{"compound": "hexagonal Ir3YB2", "space_group": "#191", "method": "PBEsol + SOC", "free-carrier plasma frequency [eV]": 4.1, "root mean square electron velocity on the Fermi surface [×10⁶ m/s]": 0.51, "logarithmic moment ωln of the Eliashberg function [meV]": 10, "coupling-weighted RMS phonon energy [meV]": 22, "EPC constant λ × second moment of the phonon energy ⟨ω²⟩ [meV²]": 390, "λ-weighted median phonon energy [meV]": 7.8}